DFT results

When GeO2 (C2/m) is calculated with MACE-MPA-0 (machine-learned potential), the enthalpy of formation is -1.76 eV atom⁻¹. In the lab, GeO2 (phase not stated) shows a formation enthalpy of -580 kJ/mol (298 K).

When C7H11NO5 (P-1) is calculated with r²SCAN+rVV10, the enthalpy of formation is -0.54 eV atom⁻¹.

When YGe2 (P6/mmm) is calculated with r²SCAN+D3(BJ)+SOC, the enthalpy of formation is -0.57 eV atom⁻¹.

We ran r²SCAN on AgGaO2 (P3m1) and found that its enthalpy of formation is -1.36 eV atom⁻¹.

We ran r²SCAN+U on K2FeO4 (Pnma) and found that its enthalpy of formation is -1.40 eV atom⁻¹. Measurements on it find a formation enthalpy of -1.521 eV/atom.

We ran r²SCAN+rVV10 on Bi2SbTe6Y (P2/m, monoclinic) and found that its enthalpy of formation is -0.57 eV atom⁻¹.

When P10RaSi7 (P1, triclinic) is calculated with r²SCAN, the enthalpy of formation is -0.36 eV atom⁻¹.

When CdPtSi (Pnma) is calculated with HSE (remark: doubtful: it includes the strain energy of another functional's geometry), the enthalpy of formation is -0.45 eV atom⁻¹.

When Ga2In (Imma, orthorhombic) is calculated with r²SCAN, the enthalpy of formation is 0.06 eV atom⁻¹.

When CrF6Pd (P-1, triclinic) is calculated with r²SCAN+U, the enthalpy of formation is -2.23 eV atom⁻¹.

We ran r²SCAN on a randomly mixed alloy of Fe0.5Ti0.5Pt3 (Pm-3m, cubic) and found that its enthalpy of formation is -0.63 eV atom⁻¹.

We ran r²SCAN on barium stannate (Pnma, orthorhombic) and found that its enthalpy of formation is -2.29 eV atom⁻¹.

When MnFe3 (P4/mmm) is calculated with r²SCAN, the enthalpy of formation is 0.08 eV atom⁻¹.

We ran MS2 on NaCl-type holmium nitride and found that its enthalpy of formation is -1.80 eV atom⁻¹. Experiment gives it a formation enthalpy of -356 kJ/mol, or -1.84 eV/atom (rock salt).

We ran r²SCAN on AlNTi (I41md, tetragonal) and found that its enthalpy of formation is -0.91 eV atom⁻¹.

When Al7Cu2Pt5 (Cmmm, orthorhombic) is calculated with r²SCAN, the enthalpy of formation is -0.82 eV atom⁻¹.

We ran r²SCAN on CdTe3Zn2 (Imm2, orthorhombic) and found that its enthalpy of formation is -0.56 eV atom⁻¹.

When LaO12SbY6 (R-3, rhombohedral) is calculated with r²SCAN, the enthalpy of formation is -3.48 eV atom⁻¹.

We ran r²SCAN+U on W2O2(PO4)(P2O7) (P-1) and found that its enthalpy of formation is -2.30 eV atom⁻¹.

When MnO5ScTh (C2/m, monoclinic) is calculated with r²SCAN+U, the enthalpy of formation is -3.42 eV atom⁻¹.

When O32RhSn7W8 (C2, monoclinic) is calculated with r²SCAN, the enthalpy of formation is -1.95 eV atom⁻¹.

When CuN3Si2 (Cmc21, orthorhombic) is calculated with HSE, the enthalpy of formation is -0.82 eV atom⁻¹.

We ran r²SCAN on HoPd3S4 (Pm-3n) and found that its enthalpy of formation is -1.04 eV atom⁻¹.

When C22H17As (P21, monoclinic) is calculated with r²SCAN+rVV10, the enthalpy of formation is 0.06 eV atom⁻¹.